Simulation summary

According to r2SCAN, W₄Ti₂C₃Si₃ in #156 has a ΔEf of -0.19 eV per atom.
At the r2SCAN level, In4Al3P6As in Cm shows a ΔEf of -0.52 eV per atom.
At the r²SCAN+rVV10 level, TlCuPuSeS₂ in #11 shows a ΔEf of -1.09 eV per atom.
At the SOGGA level, Ta2GaGe in P63/mmc shows a ΔEf of 0.05 eV per atom.
According to r²SCAN+U, NiScF₅ in #15 has a ΔEf of -3.39 eV per atom.
According to MACE-MPA-0 (machine-learned potential), Co2B in P63/mmc has a ΔEf of -0.08 eV per atom.
At the HSE06+D3(BJ) level, TaWNb₂S₈ in #156 shows a ΔEf of -1.19 eV per atom.
According to optPBE-vdW, Ti₄RuPd in #123 has a ΔEf of -0.49 eV per atom.